First-principles data

Q: What does MS0 give for trigonal Fe2SrSe6 (P-31m) (at 1 GPa)?
A: The average DOS within approximately ±0.2 eV of the Fermi level is 0.444 states/eV per atom, the spin polarization near the Fermi level is -25.77 % and the largest single-site spin moment (m_max) is 1.787 μB.

Task: estimate the DFT-LDA result for tetragonal GaCuPd2 (P4/mmm).
Answer: average DOS within approximately ±0.2 eV of the Fermi level 0.187 states/eV per atom and Fermi-surface average of vF 6.092 10⁵ m/s

Q: What does rVV10 give for monoclinic VZrS3Se (Pm) (under uniaxial strain of +1.5% in the [010] direction)?
A: The average DOS within approximately ±0.2 eV of the Fermi level is 0.536 states/eV per atom, the spin polarization near the Fermi level is 90.08 %, the largest single-site spin moment (m_max) is 1.084 μB, the E(ε) − E(0) is 1.462 meV per atom and the uniaxial stress (tension positive) is 1.280 GPa.

Q: What does r²SCAN give for CoRu5 (Amm2)?
A: The average DOS within approximately ±0.2 eV of the Fermi level is 0.843 states/eV per atom, the spin polarization near the Fermi level is -7.45 % and the largest single-site spin moment (m_max) is 1.615 μB.